Compound & Symmetry & Method & Cell volume [Å³] & Number of formula units Z & Volume per atom [Å³] \\
\hline
CaAgCuCl4 & P21/c & r2SCAN & 684.0 & 4 & 24.43 \\
B4 U1 W1 & Cmmm & PET-OMat-S (machine-learned potential) & 251.5 & 4 & 10.48 \\